Calculated properties

Compound; Space group; Functional; dNN(H–O) [Å]; dNN(H–C) [Å]; dNN(N–C) [Å]; dNN(C–O) [Å]; Smallest carbon–carbon separation d_min [Å]; dNN(C–S) [Å]
C18H20MnN4O6S2; #2; r2SCAN+rVV10; 0.98; 1.08; 1.19; 1.25; 1.37; 1.62